DFT results

Q: What does r²SCAN+U give for CrMoO4 (Cmmm)?
A: The unit cell volume (Z = 2) is 127.0 Å³.

Task: estimate the DFT-r2SCAN result for CrMnCoSi (No. 216).
Answer: unit-cell volume 178.7 Å³, number of formula units Z 4 and volume per atom 11.17 Å³